First-principles data

Crystal & Space group & Theory & Result \\
\hline
Ti2VSiP5 & C2/m, no. 12 & r²SCAN+rVV10 & cell volume V (Z = 4) 547.2 Å³; volume per atom 15.20 Å³ \\
Cr3Ni3Pd & I4/mmm, no. 139 & r²SCAN & unit-cell volume 691.0 Å³; number of formula units Z 8; volume per atom 12.34 Å³ \\
NiGeP & P2_1/c, no. 14 & r²SCAN & cell volume (Z = 4) 172.9 Å³ \\
In4AsSb3 & R3m & HSE & unit cell volume (hexagonal axes, 24 atoms) 802.0 Å³ \\
Pd2RhAl & P4/mmm & GGA-PBEsol & cell volume V (Z = 1) 56.00 Å³ \\
TiPtRu2 & P4/mmm, no. 123 & SOGGA & conventional cell volume (4 atoms) 55.62 Å³ \\
Cd4Bi & P-3m1, no. 164 & r²SCAN+SOC & unit cell volume (Z = 1) 123.6 Å³ \\
Ti2ZrVGe2 & P-4m2, no. 115 & HSE12s+SOC & cell volume V (6 atoms) 100.4 Å³ \\
AlInGa4As6 & Cm & PET-OMAD-S (machine-learned potential) & volume of the unit cell 566.7 Å³; number of atoms in the cell 24; volume per atom 23.61 Å³ \\
beta-HgS & - & r²SCAN & volume of the unit cell (Z = 4) 209.4 Å³; volume per atom 26.17 Å³ \\
VRuNiGa & I-4m2, no. 119 & r²SCAN & conventional cell volume 101.3 Å³; number of formula units Z 2 \\
CdPbSSe & R3m, no. 160 & LDA & unit-cell volume (hexagonal axes) 354.2 Å³; number of atoms in the cell 12 \\